{"compound": "Pb3Ge5", "space_group": "Cm", "method": "PBE", "unit cell volume [Å³]": 492.2, "number of atoms in the cell": 16}
{"compound": "CdZn3S2O2", "space_group": "#38", "method": "PBEsol", "unit cell volume [Å³]": 272.4, "number of formula units Z": 2, "volume per atom [Å³]": 17.02}
{"compound": "Ca2Ag2ZrSe4S", "space_group": "Cm", "method": "MS0", "unit cell volume (Z = 2) [Å³]": 472.7, "volume per atom [Å³]": 23.64}
{"compound": "PbBr2", "space_group": "#164", "method": "rev-vdW-DF2", "unit cell volume [Å³]": 106.2, "number of formula units Z": 1}
{"compound": "rock-salt VN", "space_group": "Fm-3m", "method": "r2SCAN", "unit cell volume (Z = 4) [Å³]": 69.23, "volume per atom [Å³]": 8.654}
{"compound": "TaIr4Al5", "space_group": "#123", "method": "HSEsol", "unit cell volume (Z = 1) [Å³]": 137.1}
{"compound": "La2PbHO", "space_group": "#119", "method": "r²SCAN+rVV10", "unit cell volume [Å³]": 219.1, "number of formula units Z": 2}
{"compound": "Nb2OTe2", "space_group": "#11", "method": "r²SCAN+rVV10", "unit cell volume (60 atoms) [Å³]": 1354}
{"compound": "Ga7C", "space_group": "Cm", "method": "r2SCAN", "unit cell volume [Å³]": 2981, "number of formula units Z": 20}
{"compound": "A15 Nb3Pt", "space_group": "#223", "method": "PET-OMAD-S (machine-learned potential)", "unit cell volume (Z = 2) [Å³]": 135.2}
{"compound": "LaSc(BH4)6", "space_group": "#155", "method": "r²SCANh", "unit cell volume (hexagonal axes) [Å³]": 2010, "number of atoms in the cell": 192, "volume per atom [Å³]": 10.47}
{"compound": "ZrSSe", "space_group": "R-3m", "method": "r²SCAN+D3(BJ)", "unit cell volume (hexagonal axes) [Å³]": 440.0, "number of atoms in the cell": 18}
{"compound": "BaZr(AsO4)2", "space_group": "#164", "method": "r2SCAN", "unit cell volume (Z = 1) [Å³]": 196.2}
{"compound": "ScAl3N4", "space_group": "#215", "method": "LDA", "unit cell volume [Å³]": 89.01, "number of formula units Z": 1}
{"compound": "CuCd2GaS4", "space_group": "I-4", "method": "OFR2", "unit cell volume [Å³]": 342.6, "number of formula units Z": 2}
{"compound": "CdHgBeTe3", "space_group": "#156", "method": "MACE-MPA-0 (machine-learned potential)", "unit cell volume (6 atoms) [Å³]": 192.2}
{"compound": "K2NaFeO2", "space_group": "#40", "method": "r2SCAN", "unit cell volume (24 atoms) [Å³]": 481.9}
{"compound": "Ga2O3", "space_group": "#206", "method": "CHGNet 0.3.0 (machine-learned potential)", "unit cell volume (Z = 16) [Å³]": 831.6}
{"compound": "Mg4O", "space_group": "#166", "method": "r2SCAN", "unit cell volume (hexagonal axes) [Å³]": 254.8, "number of formula units Z": 3}
{"compound": "L10 FeNi", "space_group": "#123", "method": "r2SCAN", "unit cell volume [Å³]": 22.26, "number of formula units Z": 1, "volume per atom [Å³]": 11.13}
{"compound": "BiSb3Te6", "space_group": "#166", "method": "PET-OMat-S+D3(BJ) (machine-learned potential)", "unit cell volume (hexagonal axes, Z = 6) [Å³]": 1952}
{"compound": "SnSi9", "space_group": "#119", "method": "r²SCAN+rVV10", "unit cell volume [Å³]": 426.0, "number of formula units Z": 2, "volume per atom [Å³]": 21.30}
{"compound": "Y5Ir4In", "space_group": "P4/mmm", "method": "r2SCAN", "unit cell volume [Å³]": 212.9, "number of formula units Z": 1}
{"compound": "CoNi3Si8", "space_group": "#47", "method": "PBEsol", "unit cell volume (Z = 1) [Å³]": 153.4}
{"compound": "GdZnGaGe2", "space_group": "#156", "method": "PBEsol", "unit cell volume (Z = 1) [Å³]": 101.2, "volume per atom [Å³]": 20.25}
{"compound": "AuVC2O6", "space_group": "#148", "method": "PET-OMat-S (machine-learned potential)", "unit cell volume (hexagonal axes) [Å³]": 346.8, "number of atoms in the cell": 30}
{"compound": "Rh2NbGa", "space_group": "Fm-3m", "method": "r2SCAN", "unit cell volume (Z = 4) [Å³]": 239.4}
{"compound": "BaZnSbTe4", "space_group": "#58", "method": "r²SCAN+rVV10", "unit cell volume [Å³]": 1045, "number of formula units Z": 4, "volume per atom [Å³]": 37.31}
{"compound": "NbPtAl2", "space_group": "Cmmm", "method": "PBEsol", "unit cell volume [Å³]": 122.7, "number of atoms in the cell": 8, "volume per atom [Å³]": 15.34}
{"compound": "InBi", "space_group": "#136", "method": "r²SCAN+rVV10", "unit cell volume (8 atoms) [Å³]": 319.9}
{"compound": "YCuSe2", "space_group": "#156", "method": "PET-OMat-S (machine-learned potential)", "unit cell volume [Å³]": 93.39, "number of formula units Z": 1}
{"compound": "half-Heusler ScNiSb", "method": "r2SCAN", "unit cell volume [Å³]": 225.2, "number of formula units Z": 4}